Simulation summary

Compound	Space group	Method	Remark	Result
CoNiAg	I4mm	GGA-PBEsol	-	unit cell volume 75.40 Å³; number of atoms in the cell 6; volume per atom 12.57 Å³
AgLi<sub>3</sub>Si<sub>4</sub>Y<sub>2</sub>	#115	r2SCAN meta-GGA	-	unit cell volume 179.3 Å³; number of formula units Z 1
Li<sub>2</sub>O<sub>12</sub>Sr<sub>2</sub>W<sub>3</sub>	#155	HSE06 hybrid DFT	-	unit cell volume (hexagonal axes, Z = 3) 1109 Å³
Cu<sub>5</sub>Pd<sub>2</sub>	#15	SevenNet-l3i5 (machine-learned potential)	-	unit cell volume 361.6 Å³; number of formula units Z 4
Tl2TeI6	P21/c	revTPSS	-	unit cell volume (18 atoms) 751.0 Å³
C<sub>12</sub>H<sub>18</sub>N<sub>4</sub>O<sub>6</sub>U	#2	r2SCAN+rVV10	-	unit cell volume (Z = 1) 387.0 Å³
In4AlAs5	R3m	GGA-PBEsol	-	unit cell volume (hexagonal axes) 813.8 Å³; number of formula units Z 3
Al<sub>3</sub>GaN<sub>4</sub>	#215	CHGNet 0.3.0 (machine-learned potential)	-	unit cell volume 87.23 Å³; number of formula units Z 1
In<sub>9</sub>Ir<sub>4</sub>Mg<sub>11</sub>	#65	r2SCAN meta-GGA	-	unit cell volume (48 atoms) 953.3 Å³
ordered TiS<sub>0.5</sub>Se<sub>1.5</sub>	#164	DFT-LDA	-	unit cell volume (12 atoms) 231.2 Å³
ClH<sub>32</sub>I<sub>7</sub>N<sub>8</sub>O<sub>32</sub>	#81	HSE06+D3	-	unit cell volume 880.8 Å³; number of formula units Z 1; volume per atom 11.01 Å³
CrAg5	Cmmm	HSE06 hybrid DFT	-	unit cell volume 212.1 Å³; number of formula units Z 2
CoFe<sub>2</sub>Ni<sub>3</sub>Pt<sub>6</sub>	#12	SevenNet-0 (machine-learned potential)	-	unit cell volume (Z = 2) 324.8 Å³; volume per atom 13.53 Å³
CuNCO	P21/m	rev-vdW-DF2	doubtful	unit cell volume (Z = 2) 105.6 Å³; volume per atom 13.20 Å³
BrClIn<sub>2</sub>Te<sub>2</sub>	#8	r2SCAN+D3(BJ)	-	unit cell volume 413.5 Å³; number of atoms in the cell 12
Bi2Sb2S3TeSe2	Pm	rev-vdW-DF2	-	unit cell volume 550.3 Å³; number of formula units Z 2
BiMn<sub>2</sub>O<sub>7</sub>Sb<sub>2</sub>	#36	PBE+U	-	unit cell volume (48 atoms) 664.3 Å³
Pd<sub>8</sub>SbZn<sub>2</sub>	#12	r2SCAN meta-GGA	-	unit cell volume 332.9 Å³; number of atoms in the cell 22
CdHg<sub>3</sub>Te<sub>4</sub>	#160	DFT-LDA	-	unit cell volume (hexagonal axes) 820.1 Å³; number of formula units Z 3
Co<sub>3</sub>O<sub>9</sub>V<sub>2</sub>	#2	r2SCAN meta-GGA	-	unit cell volume (Z = 1) 162.7 Å³; volume per atom 11.62 Å³
FeMnNiPd	#99	DFT-LDA	doubtful: it relaxed to a cell whose proportions differ from the given one's by over 8%	unit cell volume (4 atoms) 45.93 Å³
AlCHfNb	#164	PET-MAD-S 1.6 (machine-learned potential)	-	unit cell volume (Z = 2) 123.3 Å³
CuPTe3	P42/mnm	MACE-MPA-0 (machine-learned potential)	-	unit cell volume 591.7 Å³; number of atoms in the cell 20
Sr3Ga2SnSi	Imm2	HSE06 hybrid DFT	-	unit cell volume (14 atoms) 407.7 Å³; volume per atom 29.12 Å³